DFT results

DFT (r2SCAN) run on AgSc3N in #127 finished: resistivity × MFP, worst axis = 34.5 ×10⁻¹⁶ Ω m², spin polarization of the current = -42 %
DFT-PBEsol run on In3P2As in P3m1 finished: lowest q = 0 optical phonon frequency ν_opt (minus sign if imaginary) = 41.53 cm-1, isotropic average of the lattice thermal conductivity tensor at 300 K = 27.99 W m-1 K-1, κph(300 K) perpendicular to the c axis = 28.45 W m-1 K-1, phonon thermal conductivity along the c-axis at 300 K = 27.07 W m-1 K-1, isotropic average of the lattice thermal conductivity tensor at 300 K in the absence of isotopic disorder = 28.08 W m-1 K-1
r²SCAN with spin–orbit coupling run on Ca11Si4O18S in #139, holes finished: Seebeck coefficient α for a doping density of 1e+18/cm³ at 600 K = 724 uV/K, Seebeck coefficient α for a doping density of 1e+19/cm³ at 600 K = 526 uV/K, Seebeck coefficient α for a doping density of 1e+20/cm³ at 600 K = 328 uV/K, Seebeck coefficient α for a doping density of 1e+21/cm³ at 600 K = 132 uV/K
DFT-PBEsol run on cubic rubidium tetrahydroborate in #216 finished: bulk modulus = 14 GPa; vs experimental value: RbBH4 (Fm-3m): bulk modulus 14.5 GPa
r²SCAN+rVV10 run on amorphous SiSbTeSe (atomic ratio Si:Sb:Te:Se = 16:10:57:17) (remark: a learned potential made the glass) finished: density ρ = 4.857 g/cc, Young's modulus = 16.178 GPa, average coordination number Z = 2.507, average bond distance = 2.620 Å, formation energy per atom = -0.059 eV per atom
HSE06 with spin–orbit coupling run on barium thiosilicate in #62, holes finished: Seebeck coefficient α for a doping density of 1e+18/cm³ at 600 K = 740 uV/K, Seebeck coefficient α for a doping density of 1e+19/cm³ at 600 K = 542 uV/K, Seebeck coefficient α for a doping density of 1e+20/cm³ at 600 K = 344 uV/K, Seebeck coefficient α for a doping density of 1e+21/cm³ at 600 K = 148 uV/K
r²SCAN+rVV10 shifted to the HSE06 gap run on C6H4IN3 in #14 finished: RI (long-wavelength limit) = 1.97, electronic contribution to the dielectric constant = 3.90, real part of the complex refractive index at 589 nm = 2.06, Δn(λ → ∞) = 0.543, refractive-index anisotropy at 589 nm = 0.628, Abbe number = 15
r²SCAN+rVV10 run on BiSnBa2P in #11, 119Sn Mössbauer resonance finished: δ(Sn) relative to CaSnO3 or SnO2 = 2.27 mm/s, QS(Sn) = 1.17 mm/s, principal EFG component Vzz at the Sn site = -13.5 ×10²¹ V/m², (Vxx − Vyy)/Vzz at the Sn site = 0.54
DFT (r2SCAN) run on Zn9Cu2La3 in #71 finished: 44 component of the elastic stiffness tensor in Voigt notation = 25.4 GPa, 55 component of the elastic stiffness tensor in Voigt notation = 21.9 GPa, 66 component of the elastic stiffness tensor in Voigt notation = 41.8 GPa
r²SCAN+U run on Ti2MgO4 in #88 finished: m* of holes parallel to the (001) plane = 34 m_0, hole effective mass along the c axis = 6.6 m_0
PBEsol+DMFT at 600 K with no U on the anions run on Ta5Sr3O15 in #127, double counting: following, bands: pbesol, kelvin: 600 finished: magnetic-ion contribution to the states at the poorer edge of the DMFT gap (0 if there is no gap or a wide band sets it) = 0.00 %
r²SCAN+rVV10 run on Nb3Pt (100) (Pm-3n) with a SmRh (100) (Pm-3m) overlayer finished: ideal work of separation (W_sep) = 4.51 J/m², shortest interatomic distance across the interface = 2.41 Å, contact potential difference Φ(SmRh) − Φ(Nb3Pt) = -0.26 eV
r²SCAN+U run on V3Mg2O8 (110) surface in #12, O termination above O and MgV, from the bulk band edges finished: surface EA = 5.0 eV
SevenNet-0 (machine-learned potential) run on Al2PtMo5 in #115 finished: bulk modulus = 253 GPa
r²SCAN+rVV10 run on MgO (100) (Fm-3m) with a ZrTe3 (001) (P21/m) overlayer finished: shortest interatomic distance across the interface = 3.31 Å, potential step due to the interface dipole = -0.0846 eV
PET-MAD-S 1.6 (machine-learned potential) run on BaZrS3 in I4/mcm finished: bulk modulus = 76 GPa
a fit to the RPA's screening (on r²SCAN's bands) run on Ge4SiS6 in #9 finished: screening wave vector = 1.20 Å⁻¹
r²SCAN+rVV10 run on Ga2Cu2Ca5As4S2 in #160 finished: rigidity modulus = 46 GPa, Young's modulus = 113 GPa
r²SCAN+rVV10 with HSE06 band edges run on ordered GeTe0.25Se0.75 in #160, Ga replacing Ge (GaGe), 9b site (0.16, 0.84, 0.33) (remark: further charges may be stable) finished: (+1/−1) level relative to the valence band maximum = 0.02 eV, (+1/−1) level's depth below the conduction band minimum = 0.35 eV
r²SCAN+U+rVV10 run on Cs2CdCrCl6 in I4/mmm finished: average volume of cesium atoms by Bader partitioning = 35.6 Å3, average volume of cadmium atoms by Bader partitioning = 15.7 Å3, average volume of chromium atoms by Bader partitioning = 11.5 Å3, average volume of chlorine atoms by Bader partitioning = 29.2 Å3
PET-OMAD-S (machine-learned potential) run on ordered Sn0.1Si0.9 in #82, using the GeSi9 cell parameters finished: lowest q = 0 optical phonon frequency ν_opt (minus sign if imaginary) = 108.5 cm-1
HSE06 with spin–orbit coupling run on Sn2(PO4)Cl in Ama2, holes finished: maximum S²σ/τ at 300 K = 9.3 ×10¹⁰ W/(m K² s), maximum S²σ/τ at 600 K = 26 ×10¹⁰ W/(m K² s), maximum S²σ/τ at 900 K = 41 ×10¹⁰ W/(m K² s)
DFT (r2SCAN) run on Pr4C2Cl5 in #71 finished: wavelength at the reflectance minimum = 520 nm, reflectivity at the dip = 26 %
r²SCAN+rVV10 run on BaLaMn2S5 in P4/mmm (remark: not the ground state) finished: DOS near EF (about ±0.4 eV) = 0.149 states/eV per atom, electron spin polarization in an energy window around EF = 95.84 %, largest atomic spin magnetic moment = 4.050 μB